At the r2SCAN with HSE06 band edges level, a S self-interstitial (S_{i}) in monoclinic LaCuS2 (#14) (in the growth regime where the defect forms most readily) (remark: further charges may be stable) shows a ΔEf(q = +2) with the Fermi energy at the VBM of 1.94 eV, a ΔEf(q = +1) with the Fermi energy at the VBM of 1.48 eV, a ΔEf(q = 0) with the Fermi energy at the VBM of 1.23 eV and a ΔEf(q = -2) with the Fermi energy at the VBM of 4.59 eV.

According to r2SCAN+SOC, orthorhombic KNb3O6(SeO3)2 (#57) has a hole-band spin splitting of 0.00 meV, a coefficient α of the SOC-induced valence-band spin splitting of 0.00 eV Å, a magnitude of the conduction-band spin splitting of 0.00 meV and a linear spin-splitting coefficient of the conduction band of 0.00 eV Å.

At the r2SCAN meta-GGA level, orthorhombic SrAuZn2Al (001) (#44) (terminated by Zn over ZnAl) shows a WF of 4.19 eV.

At the r2SCAN meta-GGA level, orthorhombic NdNiSi2 (001) (#63) (treated as non-magnetic) shows a WF of 3.94 eV.

At the HSE06 hybrid DFT level, the (101) surface of Cu2PSe4 (I-42m) (9.7 Å film) shows a WF of 5.83 eV.

At the r2SCAN+rVV10 level, C4H8Br2N4 (P21/c) shows a calculated bandgap energy of 3.91 eV.

At the r2SCAN+rVV10 with HSE06 band edges level, a N-on-Se substitution (N_{Se}) in tetragonal MgHgZn2Se4 (#121) (in the growth regime where the defect forms most readily) (remark: further charges may be stable) shows a midgap formation energy of 3.08 eV.

At the r2SCAN meta-GGA level, BaPt4CuSn2 (R-3m) shows a dNN(Pt–Cu) of 2.55 Å, a dNN(Pt–Sn) of 2.63 Å and a dNN(Ba–Pt) of 3.43 Å.

At the PET-MAD-S 1.6 (machine-learned potential) level, tetragonal Rb3AlF6 (#87) shows a volume of 17.2 Å³/atom.

According to r2SCAN meta-GGA, tetragonal ScAu4Zn3 (#123) has a 11 component of the elastic stiffness tensor in Voigt notation of 181 GPa, a 12 component of the elastic stiffness tensor in Voigt notation of 75.4 GPa, a 13 component of the elastic stiffness tensor in Voigt notation of 118 GPa, a 33 component of the elastic stiffness tensor in Voigt notation of 136 GPa, a 44 component of the elastic stiffness tensor in Voigt notation of 49.2 GPa and a 66 component of the elastic stiffness tensor in Voigt notation of 10.9 GPa.

According to r2SCAN+SOC, holes in Ca2BiVO6 (Cmc21) has a maximum PF/τ at 300 K of 8.7 ×10¹⁰ W/(m K² s), a maximum PF/τ at 600 K of 13 ×10¹⁰ W/(m K² s) and a maximum PF/τ at 900 K of 16 ×10¹⁰ W/(m K² s).

According to r2SCAN+U, monoclinic MgMnO(PO4) (#9) (remark: without LO-TO splitting) has a top zone-centre optical mode of 1095 1/cm.

According to DFT (PBEsol), trigonal AlGa2As2Sb (#156) has a volume of 24.8 Å³/atom.

At the r2SCAN meta-GGA level, tetragonal YRhBC (#129) shows a volume of 13.2 Å³/atom.

At the the Bethe-Salpeter equation for an X-ray absorption spectrum (on r2SCAN's bands) level, POF3 (R3m) shows a BSE-calculated cross-section σ at the first peak of the phosphorus K-edge NEXAFS spectrum of 1.21 Mb.

According to r2SCAN+rVV10, Ag(001)/C-terminated Ti3AlC(001) has an ideal work of separation of 1.99 J m⁻², an adhesion work (no more than twice the surface energy of the metal) of 1.99 J m⁻², a θc of 58 deg and an interfacial separation of 2.11 Å.

At the r2SCAN shifted to the HSE06 gap level, rhombohedral RbSc(SeO3)(SeO4) (#166) shows a n∞ of 1.71, a high-frequency relative permittivity of 2.92, a 589 nm refractive index of 1.73, an optical birefringence (λ → ∞) of 0.082, a birefringence value (Δn) at λ = 589 nm of 0.089 and an Abbe number Vd of 43.

At the r2SCAN meta-GGA level, NaClF2 (R-3m) shows a principal EFG component Vzz at the Na site of 1.04 ×10²¹ V/m², an EFG asymmetry (Na) of 0.00, a Na quadrupolar coupling magnitude of 2.63 MHz, a highest Na NQR frequency of 1.31 MHz, a principal EFG component Vzz at the Cl site of 78.1 ×10²¹ V/m² and an EFG asymmetry (Cl) of 0.00.

At the r2SCAN with HSE06 band edges level, a S vacancy (V_{S}) in monoclinic YCuTeS (#14) (remark: further charges may be stable) shows a (2+/0) thermodynamic transition level above the valence band edge of 0.55 eV and a (2+/0) thermodynamic transition level below the conduction band edge of 0.59 eV.

At the r2SCAN+U level, tetragonal CoRhNbO6 (#102) shows a DOS at the Fermi level of 0.066 per eV per atom.

At the r2SCAN meta-GGA level, the (001) surface of Ag2Pd(NO2)4 (P21/c) (ending in O (out of AgN2O) over O, AgN2 (out of AgN2O) and 3 O) shows a calculated surface gap of 2.17 eV.

According to r2SCAN with HSE06 band edges, Bi vacancy in Bi2In4S9 (P-3c1) (in the growth that favours it most) (remark: further charges may be stable) has a ΔEf(q = +3) with the Fermi energy at the VBM of 0.17 eV, a ΔEf(q = +1) with the Fermi energy at the VBM of 0.74 eV, a ΔEf(q = -1) with the Fermi energy at the VBM of 2.31 eV and a ΔEf(q = -3) with the Fermi energy at the VBM of 4.06 eV.

According to DFT (PBEsol), CsKSbF6 (P3m1) (on the lattice of CsKBiF6) has a density of electronic states g(E) within roughly 0.2 eV on either side of the Fermi level of 0.484 states/eV per atom.

At the r2SCAN+rVV10 level, In2Te3 (Cc) shows a bulk elastic modulus of 24 GPa.

According to r2SCAN meta-GGA, BaFe2P4 (I4/mmm) has an average Bader volume per Ba atom of 23.7 Å^3, an average Bader volume per Fe atom of 12.5 Å^3 and an average Bader volume per P atom of 19.0 Å^3.

At the r2SCAN+rVV10 with HSE06 band edges level, cubic ZnS(110)/orthorhombic CaTiO3(010), fit 4 shows a valence band offset (film relative to the substrate) of 2.00 eV and a conduction band offset (film relative to the substrate) of 1.48 eV.

At the HSE06 hybrid DFT level, a defect pair of an O vacancy and a Si-on-Zr substitution (V_{O}–Si_{Zr}) in baddeleyite (zirconium dioxide) (remark: another spin is within 0.1 eV) shows a magnetic moment (q = -2) of 0 Bohr magnetons.

At the PET-OMat-S (machine-learned potential) level, monoclinic TaSi4GeC4 (#8) shows a lowest ω_opt(Γ) (< 0 if imaginary) of 89.39 1/cm.

According to r2SCAN+rVV10, triclinic C13H13O5PW (#2) has a dNN(H–C) of 1.08 Å, a dNN(C–O) of 1.15 Å, a dNN(C–P) of 1.82 Å and a dNN(W–C) of 1.98 Å.

At the DFT (PBEsol) level, monoclinic PrVOSe2 (#12) shows a volume of 17.8 Å³/atom.

At the r2SCAN+U level, orthorhombic Ba2CoF6 (#64) shows a constant-volume specific heat capacity at 298 K of 0.454 J g⁻¹ K⁻¹.

According to r2SCAN meta-GGA, HfGeN2O (Cc) (-1.5% biaxial strain in the (001) plane) has a directionally averaged hole effective mass (harmonic mean) of 2.525 m_e, a strain energy of 4.158 meV/atom and a ⟨σ∥⟩ (tension positive) of -2.485 GPa.